DFT results

Within DFT-PBE, W2Nb2K3O12 (#115) is found to have an incompressibility of 153 GPa.

V2WCN2 (P3m1) was studied in DFT (r2SCAN), where its incompressibility equals 358 GPa.

B2 InRh was studied in DFT-PBEsol, where its incompressibility equals 175 GPa.

Within r2SCAN+rVV10, Au4Ag9Li3Te8 (#5) is found to have an incompressibility of 43 GPa.

WCoN2 (#194) was studied in DFT (r2SCAN), where its incompressibility equals 288 GPa.

Within r2SCAN+rVV10, AlCsGe3O8 (#2) is found to have an incompressibility of 115 GPa.

Within PET-OMAD-S (machine-learned potential), B2 CdCa (#221) is found to have an incompressibility of 36 GPa.

Within DFT (r2SCAN), ordered Ta0.5Nb0.5 (#221) is found to have an incompressibility of 189 GPa.

Within DFT-PBE, B2 ScCu (Pm-3m) is found to have an incompressibility of 88 GPa.

Within DFT (r2SCAN), La3Ni2B2N3 (I4/mmm) is found to have an incompressibility of 153 GPa.

Within DFT (r2SCAN), K2NbO3(OH) (Pc) is found to have an incompressibility of 55 GPa.

Within DFT (r2SCAN), Cr2TiO5 (C2/c) is found to have an incompressibility of 205 GPa.